Formula, Symmetry, Functional, Result
tetragonal thorium cobalt silicide ThCo2Si2, No. 139, r2SCAN with spin–orbit coupling, orbital moment per Th atom (M ∥ c) -0.002 Bohr magnetons; orbital moment per Co atom (M ∥ c) 0.035 Bohr magnetons; m_orb(Co) for M ∥ a 0.040 Bohr magnetons
rhombohedral FeNi2Cu intermetallic, No. 166, r2SCAN with spin–orbit coupling, orbital moment per Ni atom (M ∥ c) 0.048 Bohr magnetons; m_orb(Ni) for M ∥ a 0.045 Bohr magnetons
tetragonal CrFe2Ni intermetallic, No. 139, r2SCAN with spin–orbit coupling, orbital moment per Ni atom (M ∥ c) 0.023 Bohr magnetons; m_orb(Ni) for M ∥ a 0.027 Bohr magnetons
Mn2Co2NiPtAl2, P-4m2, r2SCAN with spin–orbit coupling, orbital moment per Ni atom (M ∥ c) 0.026 Bohr magnetons; orbital moment per Pt atom (M ∥ c) 0.027 Bohr magnetons; m_orb(Ni) for M ∥ a 0.027 Bohr magnetons; m_orb(Pt) for M ∥ a 0.029 Bohr magnetons
hexagonal NbFeGa intermetallic, No. 189, r2SCAN with spin–orbit coupling, orbital moment per Nb atom (M ∥ c) -0.007 Bohr magnetons; Nb orbital magnetic moment (spin quantization axis along [1 −1 0]) -0.003 Bohr magnetons
cubic barium iron ruthenium oxide Ba2FeRuO6, No. 225, r2SCAN with spin–orbit coupling, O orbital magnetic moment (spin quantization axis along [1 1 −1]) 0.003 Bohr magnetons; O orbital magnetic moment (spin quantization axis along [1 −1 0]) 0.003 Bohr magnetons
tetragonal rubidium manganese telluride RbMnTe2, No. 119, r2SCAN with spin–orbit coupling, m_orb(Mn) for M ∥ a 0.043 Bohr magnetons
orthorhombic vanadium manganese phosphide VMnP, No. 62, r2SCAN with spin–orbit coupling, V orbital moment for magnetization along the b axis -0.001 Bohr magnetons; orbital moment per V atom (M ∥ c) 0.004 Bohr magnetons
hexagonal yttrium iron nickel boride Y2Fe5Ni3B2, No. 183, r2SCAN with spin–orbit coupling, orbital moment per Ni atom (M ∥ c) 0.024 Bohr magnetons; m_orb(Ni) for M ∥ a 0.023 Bohr magnetons
cubic TiVRuAl intermetallic, No. 216, r2SCAN with spin–orbit coupling, m_orb(Ti) for M ∥ a -0.007 Bohr magnetons; m_orb(V) for M ∥ a -0.020 Bohr magnetons; m_orb(Ru) for M ∥ a 0.017 Bohr magnetons
C14 Nb2Ni3Si, -, r2SCAN with spin–orbit coupling, orbital moment per Nb atom (M ∥ c) -0.009 Bohr magnetons; orbital moment per Ni atom (M ∥ c) 0.031 Bohr magnetons; m_orb(Ni) for M ∥ a 0.027 Bohr magnetons
orthorhombic ZrFeCo intermetallic, No. 74, r2SCAN with spin–orbit coupling, orbital moment per Co atom (M ∥ c) 0.084 Bohr magnetons; Fe orbital moment for magnetization along the b axis 0.049 Bohr magnetons; Co orbital moment for magnetization along the b axis 0.073 Bohr magnetons
antiperovskite Co3CuN, -, r2SCAN with spin–orbit coupling, m_orb(Co) for M ∥ a 0.049 Bohr magnetons; m_orb(Cu) for M ∥ a 0.004 Bohr magnetons; m_orb(N) for M ∥ a 0.003 Bohr magnetons
MnCoPdGa, F-43m, r2SCAN with spin–orbit coupling, m_orb(Mn) for M ∥ a 0.010 Bohr magnetons; m_orb(Co) for M ∥ a 0.042 Bohr magnetons; m_orb(Pd) for M ∥ a 0.012 Bohr magnetons
cubic cobalt zirconium germanide Co2ZrGe, No. 225, r2SCAN with spin–orbit coupling, m_orb(Co) for M ∥ a 0.035 Bohr magnetons; m_orb(Zr) for M ∥ a -0.006 Bohr magnetons
tetragonal ZrNb2Mn3 intermetallic, No. 123, r2SCAN with spin–orbit coupling, orbital moment per Nb atom (M ∥ c) -0.027 Bohr magnetons; m_orb(Nb) for M ∥ a -0.027 Bohr magnetons